TiCrGeC (space group P-3m1) was studied in r²SCAN, where its imaginary dielectric function ε2 (interband only) at 3 eV equals 17 and its imaginary dielectric function ε2 (interband only) at 5 eV equals 11.
ordered SrGe0.5Si0.5 (space group P21/m, No. 11) was studied in r²SCAN, where its imaginary dielectric function ε2 (interband only) at 0.5 eV equals 10, its imaginary dielectric function ε2 (interband only) at 0.75 eV equals 10, its imaginary dielectric function ε2 (interband only) at 1 eV equals 11, its imaginary dielectric function ε2 (interband only) at 1.25 eV equals 5.2, its imaginary dielectric function ε2 (interband only) at 1.5 eV equals 5.1 and its imaginary dielectric function ε2 (interband only) at 2 eV equals 7.9.
Within r²SCAN, Ca5Cu2In (space group I4/mcm, No. 140) is found to have an imaginary dielectric function ε2 (interband only) at 3 eV of 3.4 and an imaginary dielectric function ε2 (interband only) at 5 eV of 3.9.
TmNiIn (space group P-62m, No. 189) was studied in r²SCAN, where its imaginary dielectric function ε2 (interband only) at 0.5 eV equals 36, its imaginary dielectric function ε2 (interband only) at 0.75 eV equals 33, its imaginary dielectric function ε2 (interband only) at 1 eV equals 35, its imaginary dielectric function ε2 (interband only) at 1.25 eV equals 23, its imaginary dielectric function ε2 (interband only) at 1.5 eV equals 19 and its imaginary dielectric function ε2 (interband only) at 2 eV equals 17.
Within r²SCAN, Y3MgIr2PtZn2 (space group Amm2) is found to have an imaginary dielectric function ε2 (interband only) at 0.5 eV of 59, an imaginary dielectric function ε2 (interband only) at 0.75 eV of 46, an imaginary dielectric function ε2 (interband only) at 1 eV of 39, an imaginary dielectric function ε2 (interband only) at 1.25 eV of 36, an imaginary dielectric function ε2 (interband only) at 1.5 eV of 35 and an imaginary dielectric function ε2 (interband only) at 2 eV of 18.
Mg2RhSi2 (space group P4/mbm, No. 127) was studied in r²SCAN, where its imaginary dielectric function ε2 (interband only) at 0.5 eV equals 11, its imaginary dielectric function ε2 (interband only) at 0.75 eV equals 5.5, its imaginary dielectric function ε2 (interband only) at 1 eV equals 5.8, its imaginary dielectric function ε2 (interband only) at 1.25 eV equals 8.6, its imaginary dielectric function ε2 (interband only) at 1.5 eV equals 17 and its imaginary dielectric function ε2 (interband only) at 2 eV equals 16.
Within r²SCAN, MoCrIr6 (space group P-6m2, No. 187) is found to have an imaginary dielectric function ε2 (interband only) at 0.5 eV of 104, an imaginary dielectric function ε2 (interband only) at 0.75 eV of 55, an imaginary dielectric function ε2 (interband only) at 1 eV of 44, an imaginary dielectric function ε2 (interband only) at 1.25 eV of 36, an imaginary dielectric function ε2 (interband only) at 1.5 eV of 34 and an imaginary dielectric function ε2 (interband only) at 2 eV of 39.
ZrMnCu4 (space group F-43m, No. 216) was studied in r²SCAN, where its imaginary dielectric function ε2 (interband only) at 0.5 eV equals 48, its imaginary dielectric function ε2 (interband only) at 0.75 eV equals 56, its imaginary dielectric function ε2 (interband only) at 1 eV equals 37, its imaginary dielectric function ε2 (interband only) at 1.25 eV equals 27, its imaginary dielectric function ε2 (interband only) at 1.5 eV equals 23 and its imaginary dielectric function ε2 (interband only) at 2 eV equals 22.